Compound, Symmetry, Method, Ba 5d PDOS at E_F (states/eV/Ba atom), La 5d PDOS at E_F (states/eV/La atom), La 4f PDOS at E_F (states/eV/La atom), Ru 4d PDOS at E_F (states/eV/Ru atom), In 5s PDOS at E_F (states/eV/In atom), In 5p PDOS at E_F (states/eV/In atom)
BaLaRuIn₂ intermetallic, P4/mmm, r²SCAN, 1.07, 0.26, 0.14, 0.92, 0.025, 0.52